Formula  Space group  System  Theory  Sommerfeld parameter γ [mJ/(mol K²)]  experiment
Ni4IrCo3  P4/mmm  -  PBEsol+DMFT  156.40  -
Ni9ZnSb2  I4/mmm  I4/mmm order with 67% unlike pairs  PBEsol+DMFT  34.87  -
NiCaN  P42/mmc  -  PBEsol+DMFT  5.010  -
PdPtSb2  P-3m1  (10-10) surface, 3.6 Å film  PBEsol+DMFT  10.504  -
1T-NbTe2  -  -  PBEsol+DMFT  5.817  NbTe2 (C2/m): Sommerfeld coefficient = 3 mJ/(mol K²)
SnRh2Ba  R-3m  -  PBEsol+DMFT  8.152  -
Sn2MoHfSe8  C2/m  (010)-plane biaxial strain: -0.75%  PBEsol+DMFT  37.04  -
RhTa4Si  I422  -  PBEsol+DMFT  12.762  -
Mn2CSb  P63/mmc  -  PBEsol+DMFT  40.44  -
Nb3ZrSe8  R-3m  -  PBEsol+DMFT  15.24  -
NiTiZr  P4/nmm  -  PBEsol+DMFT  11.043  -
NbSi2  Cmcm  -  PBEsol+DMFT  3.198  NbSi2 (P6222): Sommerfeld coefficient = 3.45 mJ/(mol K²) (low-temperature specific heat)
In2AgCu2Co3  R3m  -  PBEsol+DMFT  45.560  -
(110)-oriented Heusler GaCo2Nb surface  -  film thickness 8.3 Å  PBEsol+DMFT  16.048  -
(110)-oriented Ni4Rh surface  I4/m  film thickness 11.9 Å  PBEsol+DMFT  65.50  -
Al3AuTi4  P4/mmm  -  PBEsol+DMFT  24.592  -